Simulation summary

Task: estimate the r2SCAN+rVV10 with HSE06 band edges result for P-31m strontium metaantimonate (11-20) on a P21/m titanium trisulfide (10-1) substrate.
Answer: VBO (SrSb2O6 − TiS3) -3.40 eV and CBO (SrSb2O6 − TiS3) 0.37 eV

Task: estimate the r2SCAN+rVV10 with dielectric-dependent hybrid r2SCAN band edges result for I-42d silver gallium sulfide (110) on an I-42d silver aluminum sulfide (110) substrate, fit 2 (remark: not checked against measurements).
Answer: VBO (AgGaS2 − AgAlS2) 0.44 eV and CBO (AgGaS2 − AgAlS2) -0.71 eV

Task: estimate the r2SCAN+rVV10 with HSE06 band edges result for I-42d zinc silicon arsenide (110) on an I-42d magnesium silicon arsenide (110) substrate (remark: this method missed its lab check).
Answer: VBO (ZnSiAs2 − MgSiAs2) 0.41 eV and CBO (ZnSiAs2 − MgSiAs2) 0.35 eV

Task: estimate the r2SCAN+rVV10 with HSE06 band edges result for P-4m2 AlInAs2(100) [zincblende (110)] on an Ia-3d YAG(110) substrate, fit 2.
Answer: VBO (AlInAs2 − Y3Al5O12) 3.00 eV and CBO (AlInAs2 − Y3Al5O12) -1.85 eV

Task: estimate the r2SCAN+rVV10 with HSE06 band edges result for P63/mmc molybdenum diselenide (0001) on a C2/c tantalum pentoxide (100) substrate.
Answer: VBO (MoSe2 − Ta2O5) 3.47 eV and CBO (MoSe2 − Ta2O5) 0.188 eV

Q: What does r2SCAN+rVV10 with HSE06 band edges give for P63/mmc molybdenum disulfide (0001) on a P63mc beryllium oxide (0001)A substrate?
A: The VBO (MoS2 − BeO) is 1.75 eV and the CBO (MoS2 − BeO) is -6.40 eV.

Q: What does r2SCAN+rVV10 with HSE06 band edges give for I-4 zinc gallium selenide (100) on a F-43m gallium arsenide (100) substrate?
A: The VBO (ZnGa2Se4 − GaAs) is -1.15 eV and the CBO (ZnGa2Se4 − GaAs) is -0.0278 eV.

Q: What does HSE give for F-43m indium phosphide (100) on a P-4m2 AlGaAs2(001) [zincblende (100)] substrate, fit 4 (remark: not checked against measurements)?
A: The VBO (InP − AlGaAs2) is -0.23 eV and the CBO (InP − AlGaAs2) is -0.60 eV.

Q: What does r2SCAN+rVV10 with HSE06 band edges give for Fm-3m rubidium fluoride (100) on a F-43m zinc selenide (110) substrate, fit 2?
A: The VBO (RbF − ZnSe) is -1.33 eV and the CBO (RbF − ZnSe) is 4.07 eV.

Q: What does r2SCAN+rVV10 with HSE06 band edges give for Aea2 Si2CN4(100) on I-42m Cu2ZnSiTe4(110)?
A: The VBO (Si2CN4 − Cu2ZnSiTe4) is -2.18 eV and the CBO (Si2CN4 − Cu2ZnSiTe4) is 2.71 eV.

Q: What does r2SCAN+rVV10 with HSE06 band edges give for Fm-3m cesium tellurium bromide (100) on a P-4m2 InGaP2(001) [zincblende (100)] substrate?
A: The VBO (Cs2TeBr6 − InGaP2) is -1.72 eV and the CBO (Cs2TeBr6 − InGaP2) is -1.07 eV.

Task: estimate the r2SCAN+rVV10 with HSE06 band edges result for P42/mbc palladium(II) selenide (001) on a Pm-3m cesium chloride (100) substrate.
Answer: VBO (PdSe − CsCl) 1.51 eV and CBO (PdSe − CsCl) -4.17 eV